Q: What does r2SCAN give for IrCo4NiGa2 [R-3m]?
A: The unit cell volume (hexagonal axes, 24 atoms) is 287.9 Å³.

Task: estimate the rev-vdW-DF2 result for 1T-hafnium diselenide.
Answer: unit cell volume (3 atoms) 74.53 Å³

Task: estimate the PBE+D3(BJ) result for monoclinic WMo3Te7S [Pm].
Answer: volume of the unit cell 282.7 Å³ and number of atoms in the cell 12

Q: What does SevenNet-0 (machine-learned potential) give for trigonal Li6In5Sn [P3m1]?
A: The unit cell volume (12 atoms) is 251.0 Å³.

Q: What does r2SCAN-L give for hexagonal LaSi2 (lanthanum disilicide) [P6/mmm]?
A: The unit cell volume (Z = 1) is 64.66 Å³ and the volume per atom is 21.55 Å³.

Task: estimate the MEAM (force field) result for Fe3Co2 [P4/mmm].
Answer: volume of the conventional unit cell 116.7 Å³, number of atoms in the cell 10 and volume per atom 11.67 Å³

Q: What does r2SCAN give for orthorhombic Sc4AsSe2 [Cmcm]?
A: The conventional cell volume (Z = 4) is 587.4 Å³.

Task: estimate the r2SCAN+D4 result for hexagonal Y2PtBiSb [P-6m2].
Answer: unit cell volume (5 atoms) 133.5 Å³ and volume per atom 26.70 Å³